Calculated properties

With HSE, we obtain for Ga8Pb (I4/mmm) a cell volume V of 364.3 Å³ and a number of atoms in the cell of 18.
Calculations on Hf3NiIr2GaAl2 (Amm2) with r²SCAN yield a volume of the conventional unit cell (18 atoms) of 294.5 Å³.
With r²SCAN, we obtain for InBiSb2O8 (I-4) a unit cell volume (24 atoms) of 304.1 Å³.
With r²SCAN, we obtain for ordered Hg0.25Cd0.5Zn0.25O (P1) a cell volume V of 213.9 Å³, a number of atoms in the cell of 16 and a volume per atom of 13.37 Å³.
Calculations on α-Bi2O3 (P21/c) with GGA-PBEsol yield a unit-cell volume (20 atoms) of 324.6 Å³.
With LAK, we obtain for S (Pm-3m) a unit cell volume (1 atom) of 17.63 Å³.
With rev-vdW-DF2, we obtain for InAg2Sn4 (C2/m) a conventional cell volume of 372.0 Å³, a number of atoms in the cell of 14 and a volume per atom of 26.57 Å³.
With r²SCAN, we obtain for VMnCoPd (Pmmm) (remark: doubtful) a unit cell volume (4 atoms) of 53.67 Å³.
Calculations on corundum-type Tl2O3 with r²SCAN yield a volume of the unit cell (hexagonal axes, Z = 6) of 432.6 Å³.
With HSE, we obtain for Ca3C (Cmme) a unit-cell volume (Z = 4) of 470.0 Å³.
With PET-OMat-S (machine-learned potential), we obtain for Mg7Se2Te5 (R3m) a volume of the conventional unit cell (hexagonal axes, 42 atoms) of 1355 Å³.
Calculations on Sc5CoSb3 (P63/mcm) with GGA-PBE yield a unit-cell volume of 381.1 Å³ and a number of formula units Z of 2.
Calculations on rock salt ThN with PET-OMat-S (machine-learned potential) yield a volume of the unit cell of 138.4 Å³, a number of atoms in the cell of 8 and a volume per atom of 17.30 Å³.
Calculations on CsNaMnF5 (Amm2) with r2SCAN+U yield a unit cell volume of 297.4 Å³ and a number of atoms in the cell of 16.
With r²SCAN, we obtain for CaSO4 (I41/amd) a unit cell volume of 296.6 Å³ and a number of formula units Z of 4.
With r²SCAN, we obtain for FePd7 (I4/mmm) a volume of the conventional unit cell of 234.6 Å³ and a number of atoms in the cell of 16.